Calculated properties

| crystal | symmetry | theory | remark | result |
|---|---|---|---|---|
| SnSb | P4/mmm | PBE | - | conventional cell volume (Z = 1) 59.36 Å³; volume per atom 29.68 Å³ |
| TiO(NO3)2 | I-4 | r²SCAN+rVV10 | - | unit cell volume 1042 Å³; number of formula units Z 8 |
| InGa2Al3As4P2 | P1 | GFN1-xTB (tight binding) | - | volume of the conventional unit cell 545.1 Å³; number of formula units Z 2; volume per atom 22.71 Å³ |
| Li3P11 | R3 | r²SCAN+rVV10 | - | unit cell volume (hexagonal axes) 985.7 Å³; number of formula units Z 3; volume per atom 23.47 Å³ |
| SnGeSe3S | Pm | optB88-vdW | - | unit cell volume 145.5 Å³; number of formula units Z 1; volume per atom 24.26 Å³ |
| Ta3Nb2C5 | Immm | MACE-MPA-0 (machine-learned potential) | - | volume of the conventional unit cell 225.8 Å³; number of formula units Z 2 |
| WSSe | Cm | PET-OMat-S+D3(BJ) (machine-learned potential) | - | unit cell volume 451.6 Å³; number of atoms in the cell 24 |
| CuMgSbSe3 | P21/m | r2SCAN | - | cell volume V (12 atoms) 279.5 Å³ |
| Ga2TeSe | P-6m2 | r²SCAN+rVV10 | - | unit cell volume 218.7 Å³; number of formula units Z 2 |
| Sn2S3Se | C2/m | HSE06+D3(BJ) | - | unit cell volume 547.4 Å³; number of formula units Z 4 |
| Au2ZrOSe4 | P1 | r²SCAN+rVV10 | - | cell volume V (64 atoms) 1471 Å³ |
| TiNbSiC | P-3m1 | HSE06 | - | volume of the unit cell (Z = 2) 105.5 Å³; volume per atom 13.18 Å³ |
| Pt4InSn7 | P-43m | r2SCAN | - | volume of the unit cell (12 atoms) 269.9 Å³; volume per atom 22.49 Å³ |
| MoFe4 | I4/m | r2SCAN | doubtful | unit-cell volume 123.6 Å³; number of atoms in the cell 10; volume per atom 12.36 Å³ |
| tetragonal PtS | - | PET-MAD-S 1.6 (machine-learned potential) | - | cell volume 74.53 Å³; number of atoms in the cell 4; volume per atom 18.63 Å³ |
| AlGaZnO4 | Cm | MACE-MPA-0 (machine-learned potential) | - | unit cell volume (14 atoms) 149.7 Å³ |
| Ti3MoAlCo | Amm2 | EAM (force field) | - | unit cell volume 389.7 Å³; number of formula units Z 4; volume per atom 16.24 Å³ |
| alpha-CdSO4 | - | r²SCAN+D3 | - | unit-cell volume (12 atoms) 144.6 Å³ |
| MgScZr3N5 | Cmmm | r2SCAN | - | unit cell volume 467.2 Å³; number of atoms in the cell 40 |
| ScPtAl | Cmcm | BEEF-vdW | - | unit-cell volume 213.5 Å³; number of formula units Z 4; volume per atom 17.79 Å³ |
| ZnZrF6 | R-3 | r2SCAN | - | cell volume (hexagonal axes, 24 atoms) 352.6 Å³ |
| CuInSbSe4 | Imma | PBEsol | - | unit cell volume (28 atoms) 674.4 Å³ |
| CaMgAl | Imma | SevenNet-0 (machine-learned potential) | - | volume of the conventional unit cell (12 atoms) 292.3 Å³ |
| CsTaB6O12 | R-3 | r²SCAN+rVV10 | - | cell volume (hexagonal axes, 60 atoms) 729.6 Å³; volume per atom 12.16 Å³ |
| Zr2NbC3 | P-3m1 | r2SCAN | - | volume of the conventional unit cell (Z = 1) 74.40 Å³ |
| Co2Ga2Se5 | P-3m1 | r²SCAN+rVV10 | - | unit cell volume (Z = 1) 184.1 Å³; volume per atom 20.46 Å³ |
| CaIr4Zn2Ge2 | I4mm | r2SCAN | - | unit cell volume 286.7 Å³; number of atoms in the cell 18; volume per atom 15.93 Å³ |
| Ti3TaC | Pm-3m | HISS | - | unit cell volume (Z = 1) 74.05 Å³ |
| MgYPd | P-62m | PET-OMat-S (machine-learned potential) | - | unit cell volume (Z = 3) 196.9 Å³ |
| scheelite-type CaWO4 | - | AM05 | - | unit cell volume 312.7 Å³; number of atoms in the cell 24; volume per atom 13.03 Å³ |
| MgHgZn3Te5 | R3m | PBEsol | - | conventional cell volume (hexagonal axes, 30 atoms) 907.1 Å³ |
| TaSbO5 | P4/n | PBEsol | - | volume of the conventional unit cell 187.9 Å³; number of formula units Z 2 |